DFT results

MoCrCN (R3m) by SevenNet-0 (machine-learned potential) -> cell volume V (hexagonal axes, 12 atoms) 117.5 Å³
Cu2Ag3 (I4/mmm) by PBEsol -> cell volume V 145.4 Å³, number of formula units Z 2, volume per atom 14.54 Å³
Cu2ZrHf (P4/mmm) by r²SCAN -> cell volume V (4 atoms) 68.32 Å³, volume per atom 17.08 Å³
K (R-3m) by PBE -> cell volume V (hexagonal axes) 664.3 Å³, number of atoms in the cell 9
Pd2BiNaF8 (I422) by optB86b-vdW -> cell volume V 334.8 Å³, number of atoms in the cell 24, volume per atom 13.95 Å³
Zr2MgCF4 (R-3m) by r2SCAN+rVV10 -> cell volume V (hexagonal axes) 290.2 Å³, number of formula units Z 3, volume per atom 12.09 Å³
BeAg2GeSe4 (I-4) by r2SCAN+rVV10 -> cell volume V (Z = 2) 363.2 Å³
rock salt ScN (Fm-3m) by PBEsol -> cell volume V 89.46 Å³, number of formula units Z 4